Simulation summary

Zr5MoRu4 (space group P4/mmm, #123); DFT-r2SCAN; bulk modulus 184 GPa
Ag5CrF8 (space group P21/c, #14); DFT-r2SCAN; bulk modulus 54 GPa
Pd3Sb (space group Pmma); DFT-r2SCAN; bulk modulus 160 GPa
Mg8Ag3In3 (space group P4/mmm, #123); DFT-PBEsol; bulk modulus 51 GPa
IrSbS (space group P21/c, #14); DFT-r2SCAN; bulk modulus 148 GPa
Ba3Cu11 (space group Immm, #71); r²SCAN+rVV10; bulk modulus 62 GPa
TiSi5Mo2Ru4 (space group I4/mmm); DFT-PBEsol; bulk modulus 258 GPa
CuZn2V2O8 (space group P-1); r²SCAN+U+rVV10; bulk modulus 86 GPa